Simulation summary

* RuAuP [F4̄3m]: MS1 volume of the conventional unit cell 181.4 Å³, number of formula units Z 4, volume per atom 15.12 Å³
* CuGa [P4/mmm]: PBEsol+D3(BJ) unit cell volume (2 atoms) 25.84 Å³, volume per atom 12.92 Å³
* TaWO₄ [Pmmm]: r2SCAN volume of the conventional unit cell (Z = 2) 137.4 Å³
* HfSc₂Cu₃Al₆ [C2/m]: r2SCAN+SOC unit cell volume (Z = 2) 384.0 Å³, volume per atom 16.00 Å³
* Y₄GeSb₂Te [P2/m]: r2SCAN+rVV10 unit cell volume 227.1 Å³, number of formula units Z 1
* silicon phosphide [R3̄m]: PET-MAD-S 1.6+D3(BJ) (machine-learned potential) cell volume (hexagonal axes) 242.9 Å³, number of atoms in the cell 12
* HfTi₄Zn₅ [P4/mmm]: r2SCAN cell volume 157.1 Å³, number of atoms in the cell 10
* CsBi [P21/c]: PET-MAD-S 1.6 (machine-learned potential) volume of the conventional unit cell (Z = 16) 1597 Å³
* Hg₂PCl [R3m]: PBE+D3(BJ) unit-cell volume (hexagonal axes) 341.4 Å³, number of atoms in the cell 12
* PtGe2 [Pnnm]: PBE unit cell volume (Z = 2) 111.5 Å³
* thallium(I) oxide [R3̄m]: HSE06+D3 volume of the unit cell (hexagonal axes, Z = 6) 391.5 Å³
* Po₂SO₃ [Pn3̄m]: r2SCAN unit cell volume (12 atoms) 197.4 Å³